DFT results

According to DFT-HSE06, boron incorporated on the gallium sublattice paired with interstitial gallium (B_Ga–Ga_i) in GaN (remark: the host may rearrange around B_Ga–Ga_i(-1)) has a total magnetic moment in charge state -1 of 0 μ_B.
According to DFT-r2SCAN, the (21-32) facet of GdFeNi4 (space group P-6m2, hexagonal) has a surface energy per unit area of 2.00 J/m2.